| crystal | space group | case | method | remark | unoccupied surface-state depth (E_c − E_ss) [eV] | half the trace of the surface stress tensor (tensile positive) [N/m] |
|---|---|---|---|---|---|---|
| tetragonal PtSm₂BaO₅ | P4/mbm | (101) slab, top layer Sm, then 2 O | r2SCAN | 4f levels left out | 1.65 | 1.3 |
| tetragonal Ga₂SiSe | I4̄2d | (101) slab, top layer a half-occupied layer of Ga, then Se | r2SCAN | - | 0.26 | 1.0 |
| triclinic Pd₃As₂O₈ | P1̄ | (001) slab, top layer O, then PdO | r2SCAN | - | 0.33 | 0.0 |
| orthorhombic C₁₄H₁₆CuN₆S₂ | Cmc2₁ | (010) slab, top layer N, then 2 H | r2SCAN+rVV10 | - | 0.33 | 0.2 |
| tetragonal Ga₂MgSiAs₄ | I4̄2m | (102) slab, top layer Ga2MgSiAs4, then Ga2MgSiAs4 | r2SCAN | - | 0.17 | 0.6 |